Calculations on SiSSe [Pc, #7] with DFT-LDA yield a cell volume of 271.0 Å³, a number of atoms in the cell of 12 and a volume per atom of 22.58 Å³. Calculations on L10 NiFe with SevenNet-l3i5 (machine-learned potential) yield a cell volume (2 atoms) of 22.52 Å³. Calculations on NaCuSe3 [C2/c, #15] with r2SCAN meta-GGA yield a cell volume (Z = 4) of 470.0 Å³. Calculations on TiSnSe4 [Imma, #74] with DFT-LDA yield a cell volume (24 atoms) of 571.6 Å³. With PET-OMat-S (machine-learned potential), we obtain for Bi2MnAlO6 [R3, #146] a cell volume (hexagonal axes, Z = 3) of 363.4 Å³. With r²SCAN+rVV10, we obtain for Ba3Cu2O [P-6m2, #187] a cell volume (Z = 1) of 169.1 Å³. With r²SCAN+rVV10, we obtain for Rb3Se5 [P1] a cell volume of 555.0 Å³ and a number of formula units Z of 2. With r2SCAN meta-GGA, we obtain for TiAl5 [C2/m, #12] a cell volume of 192.2 Å³ and a number of formula units Z of 2.